{"compound": "Cu7Al", "space_group": "Fm-3m, cubic", "method": "r²SCAN", "unit-cell volume [Å³]": 376.6, "number of atoms in the cell": 32, "volume per atom [Å³]": 11.77}
{"compound": "TiTaCN", "space_group": "P4/mmm", "method": "r²SCAN", "unit-cell volume [Å³]": 41.52, "number of atoms in the cell": 4}
{"compound": "Ba2CeBiO6", "space_group": "P-1", "method": "r²SCAN", "unit-cell volume [Å³]": 338.4, "number of atoms in the cell": 20, "volume per atom [Å³]": 16.92}
{"compound": "HfTi2Pd4Sb4", "space_group": "Ama2, orthorhombic", "method": "r²SCAN", "unit-cell volume (44 atoms) [Å³]": 951.9, "volume per atom [Å³]": 21.63}
{"compound": "Hf2ZnN", "space_group": "C2/m", "method": "PET-OMat-S (machine-learned potential)", "unit-cell volume (Z = 2) [Å³]": 125.1, "volume per atom [Å³]": 15.64}
{"compound": "LaLuO3 (lanthanum lutetium oxide)", "space_group": "P-6m2, hexagonal", "method": "HSE06", "unit-cell volume [Å³]": 100.0, "number of formula units Z": 1}
{"compound": "SnGeO3", "space_group": "R-3", "method": "LDA", "unit-cell volume (hexagonal axes) [Å³]": 425.6, "number of formula units Z": 6}
{"compound": "In6AlP5As2", "space_group": "R3m, rhombohedral", "method": "rVV10", "unit-cell volume (hexagonal axes) [Å³]": 1125, "number of formula units Z": 3}